formula & symmetry & theory & mean atomic volume [Å^3/atom] \\
\hline
Ta3Ru2Ga & P4/mmm & r2SCAN & 16.1 \\